## orthorhombic inverse perovskite Sr₃SiO
r²SCAN results
theoretical density: 3.98 g cm⁻³
energy relative to competing phases: -19 meV/atom
atomization energy per atom: 4.06 eV atom⁻¹

## tetragonal Y₂ZnGeN₄ (space group I4̄2m, no. 121)
GGA-PBEsol results
theoretical density: 5.311 g cm⁻³
average nearest-neighbour interatomic distance: 2.009 angstrom
lattice parameter a: 4.945 angstrom
c-axis lattice parameter: 9.507 angstrom
average Y-site bond length (4 nearest neighbors): 2.214 angstrom

## Ni₆₀Zr₂₉Ti₁₁ glass
r²SCAN results
remark: a learned potential made the glass
density (d): 7.662 g cm⁻³
energy of formation from the elements: -0.330 eV atom⁻¹

## trigonal GaInTe (space group P3m1, no. 156)
r2SCAN+rVV10 results
theoretical density: 6.45 g cm⁻³
energy relative to competing phases: 109 meV/atom
atomization energy per atom: 2.91 eV atom⁻¹
DOS at EF: 0.29 per eV per atom